Computed values

Calculations on Be on the Zr site (Be_Zr) in ferroelectric orthorhombic zirconia (in the growth regime where the defect forms most readily) with r²SCAN with HSE06 band edges (remark: further charges may be stable) yield a defect formation enthalpy with the Fermi energy at midgap of 1.62 eV.
With r2SCAN meta-GGA, we obtain for ReRuOs (P21/m) a magnetic moment per atom of 0.0 μB/atom.
With r2SCAN meta-GGA, we obtain for the AgCu2Sc3Se6(001) surface (C2/m) (remark: may be polar) a surface energy per unit area of 0.5 J/m².
Calculations on VTeSe4 (C2/m) with r²SCAN+rVV10 yield a V_zz(V) of -6.05 ×10²¹ V/m², an asymmetry parameter of the electric field gradient at V of 0.53, a V NQCC (absolute value) of 7.60 MHz, a highest pure quadrupole resonance frequency of vanadium of 1.58 MHz, a V_zz(Te) of 6.65 ×10²¹ V/m² and an asymmetry parameter of the electric field gradient at Te of 0.24.
With r²SCAN+rVV10, we obtain for FrNpBr6 (R-3m) a mass per unit volume of 5.19 g/cm³.
Calculations on C10H15N5O6PbS2 (P-1) with r²SCAN+rVV10 yield an E above hull of 166 meV atom⁻¹, a crystal binding energy relative to isolated atoms of 4.61 eV atom⁻¹, a mass per unit volume of 2.42 g/cm³ and a formation energy with SOC of -0.436 eV atom⁻¹.
Calculations on Cs4Cu2PBi (Amm2) with r2SCAN meta-GGA yield a threshold energy for strong absorption (10 per micrometer) of 1.821 eV, a reflectivity R(λ = 589 nm) of 31.06 %, a refractive index at a wavelength of 589 nm of 3.304, an optical extinction coefficient at a wavelength of 589 nm of 0.802, a refractive index at a wavelength of 193 nm of 1.054 and an optical extinction coefficient at a wavelength of 193 nm of 1.061.
With r2SCAN meta-GGA, we obtain for ZnTi2Te4 (C2/m) an incompressibility of 50 GPa.
Calculations on PbBiVO5 (C2/m) with r2SCAN meta-GGA yield a V_zz(V) of -2.48 ×10²¹ V/m², an asymmetry parameter of the electric field gradient at V of 0.32, a V NQCC (absolute value) of 3.11 MHz and a highest pure quadrupole resonance frequency of vanadium of 0.660 MHz.
Calculations on a neutral B antisite on the Fe site (B_Fe) in FeAl2B2 (P4/mbm) (40 atoms per supercell) with vdW-DF2 yield a density of states N(E) averaged over approximately E_F ± 0.4 eV of 0.339 states/eV per atom, a spin polarization near the Fermi level of 1.15 %, a net magnetic moment of the simulation cell (spin only) of 1.703 μB and a maximum local spin moment of 0.397 μB.
Calculations on IrSi in contact with InAs(110) with r2SCAN meta-GGA yield an interface energy E_int of 1.22 J/m².
With r²SCAN with HSE06 band edges, we obtain for a N antisite on the Ge site (N_Ge) in chalcopyrite BeGeN2 an E(+1/0) - E_VBM of 2.10 eV, an E_CBM - E(+1/0) of 2.36 eV, an E(0/-1) - E_VBM of 3.24 eV, an E_CBM - E(0/-1) of 1.22 eV, an E(-1/-2) - E_VBM of 3.43 eV and an E_CBM - E(-1/-2) of 1.03 eV.
With PET-OMAD-S (machine-learned potential), we obtain for InAl2C (P63/mmc) a softest optical mode frequency at q = 0 (negative if unstable) of 22.30 cm⁻¹.
Calculations on BaPtAuBiSb (P21/m) with DFT (PBEsol) yield a density of states N(E) averaged over approximately E_F ± 0.2 eV of 0.346 states/eV per atom.
With r2SCAN meta-GGA, we obtain for SrAl4S7 (Pmn21) (at 600 K) a heat-carrier mean free path (median) of 1.1 nm, a median phonon group velocity (heat-carrying modes) of 1.6 km s⁻¹ and a median τ of heat-carrying phonons of 0.79 ps.
With r2SCAN meta-GGA, we obtain for CaGaP (Pnma) a shear modulus μ of 37.1 GPa, an E of 91.9 GPa, a Poisson's ratio (μ) of 0.24, a mass per unit volume of 3.59 g/cm³, a bulk modulus under hydrostatic loading of 58.2 GPa and a universal anisotropy index A^U of 0.18.
Calculations on Sc3Mn3Ge2Si (P-62m) with r²SCAN + SOC yield an orbital moment μ_L of Sc for spins parallel to the c axis of -0.001 μB.
Calculations on a neutral O-site vacancy (V_O) in CaFe2O4-type BaLa2O4 (4c position, (x, y, z) = (0.37, 0.25, 0.52), oxygen-rich environment) with r2SCAN meta-GGA yield an E_form of 6.7 eV.
With HSE06 hybrid DFT, we obtain for LaV3O9 (P63/m) a calculated energy band gap of 4.5 eV.
Calculations on Y2Au3Ga2 (C2/m) with r2SCAN meta-GGA yield an interband ε_2 at 3 eV of 11 and an interband ε_2 at 5 eV of 7.7.
Calculations on SrTeS3 (Pna21) with r²SCAN+rVV10 and r²SCAN yield a highest thickness-shear piezoelectric coupling K² of 9.7 %, a highest transverse thin-film piezoelectric coefficient e_31,f of 0.33 C m⁻² and a maximum piezoelectric energy-harvesting figure of merit (FOM) of 0.87 GPa.
With r2SCAN meta-GGA, we obtain for La2Rh4GeSb3 (P-4m2) an incompressibility of 127 GPa.
With r2SCAN meta-GGA, we obtain for ZrTi4Ni2 (Cmmm) a bare plasma frequency ω_pl of 3.60 eV, a v_F,rms of 2.66 ×10⁵ m/s, a product of resistivity and mean free path of 10.9 ×10⁻¹⁶ Ω m², a lowest Drude plasma frequency of 2.49 eV, a largest intraband plasma frequency of 4.11 eV and a resistivity scaling figure of merit ρλ for the best axis of 7.96 ×10⁻¹⁶ Ω m².
With r²SCAN+rVV10, we obtain for ZnGeF4 (P-1) a V_zz(Ge) of -17.4 ×10²¹ V/m², an asymmetry parameter of the electric field gradient at Ge of 0.27, a Ge NQCC (absolute value) of 82.6 MHz and a highest pure quadrupole resonance frequency of germanium of 13.7 MHz.